{"formula": "LaYAl₂O₆", "sg": "Imm2", "case": "uniaxial [100] strain of -0.8%", "xc": "r2SCAN", "longest distance from Al to its first shell of neighbours [Å]": 1.928, "mean transverse strain [%]": 0.173}